First-principles data

* FeSi2B12 (space group Pnma): r2SCAN magnetic moment 0.00 μB per formula unit
* Au$_{4}$O$_{4}$Zr (space group C2/c, No. 15): r2SCAN magnetic moment 0.00 μB per formula unit
* K2PdBr6 (space group R-3): r2SCAN+rVV10 magnetic moment 0.00 μB per formula unit
* BaOsCoO6 (space group P312): r2SCAN (remark: other calculations of this phase find no net moment) magnetic moment 1.00 μB per formula unit
* Fe$_{3}$La$_{3}$V$_{4}$ (space group P4/nmm, No. 129): r2SCAN magnetic moment 1.85 μB per formula unit
* CsPt$_{4}$Te$_{2}$ (space group Cmmm, No. 65): r2SCAN magnetic moment 0.00 μB per formula unit
* strontium carbide (SrC$_{2}$) (space group P4$_{2}$/mmc, No. 131): r2SCAN magnetic moment 0.00 μB per formula unit
* AgCsO (space group Cmcm, No. 63): r2SCAN+rVV10 magnetic moment 0.00 μB per formula unit
* B$_{4}$Ba$_{2}$O$_{11}$Sc$_{2}$ (space group P$\bar{1}$, No. 2): r2SCAN magnetic moment 0.00 μB per formula unit
* AsErNi (space group F$\bar{4}$3m, No. 216): HSE06 (remark: another spin order may be lower) magnetic moment 3.0 μB per formula unit
* MnNi (space group C2/m, No. 12): r2SCAN+rVV10 magnetic moment 0.00 μB per formula unit
* CaNa$_{2}$P$_{4}$Ru$_{4}$ (space group I4/mmm, No. 139): r2SCAN magnetic moment 0.00 μB per formula unit
* CoNi4 (space group I4/m): LDA magnetic moment 4.10 μB per formula unit
* scandium monotelluride (ScTe) (space group Fm$\bar{3}$m, No. 225): r2SCAN+rVV10 magnetic moment 0.00 μB per formula unit
* Na3Li2Cu5O6F2 (space group P21/m): r2SCAN (remark: the magnetic order is undecided) magnetic moment 2.00 μB per formula unit
* BIn$_{2}$ (space group C2/m, No. 12): r2SCAN magnetic moment 0.00 μB per formula unit
* GeNiO$_{6}$Te (space group P4$_{2}$nm, No. 102): r2SCAN magnetic moment 0.00 μB per formula unit
* BaO$_{8}$P$_{2}$Sr$_{2}$ (space group R$\bar{3}$m, No. 166): HSE06 magnetic moment 0.00 μB per formula unit
* AmO$_{6}$Pa$_{2}$ (space group P$\bar{3}$m1, No. 164): r2SCAN magnetic moment 0.00 μB per formula unit
* scandium oxychloride (ScOCl) (space group R$\bar{3}$m, No. 166): r2SCAN+rVV10 magnetic moment 0.00 μB per formula unit
* CrGaMn$_{2}$ (space group Fm$\bar{3}$m, No. 225): SOGGA (remark: doubtful) magnetic moment 1.03 μB per formula unit
* potassium copper fluoride (KCuF$_{3}$) (space group Pm$\bar{3}$m, No. 221): r2SCAN magnetic moment 1.0 μB per formula unit
* TaMnNi5Rh (space group Pmmm): BEEF-vdW (remark: another spin order may be lower) magnetic moment 4.48 μB per formula unit
* AlLi$_{2}$S$_{8}$V$_{3}$ (space group C2/m, No. 12): r2SCAN magnetic moment 4.00 μB per formula unit
* BaGaGeH (space group P3m1): r2SCAN magnetic moment 0.00 μB per formula unit
* Cs$_{4}$FeI$_{2}$N$_{2}$ (space group Immm, No. 71): r2SCAN+rVV10 magnetic moment 0.00 μB per formula unit
* MgHfRh2 (space group Fm-3m): PBE magnetic moment 0.00 μB per formula unit
* alpha-PbO2-type tin dioxide: r2SCANh magnetic moment 0.00 μB per formula unit
* Ag$_{2}$I$_{2}$SnTe (space group R3m, No. 160): r2SCAN magnetic moment 0.00 μB per formula unit
* AgCo$_{2}$Zr$_{2}$ (space group Immm, No. 71): AM05 magnetic moment 0.42 μB per formula unit
* BaSrLaRuO6 (space group F-43m): r2SCAN+rVV10 (remark: not the ground state) magnetic moment 3.0 μB per formula unit
* FeGaMnV (space group P$\bar{4}$3m, No. 215): r2SCAN (remark: doubtful: the cell isn't fully relaxed; another spin order may be lower) magnetic moment 3.83 μB per formula unit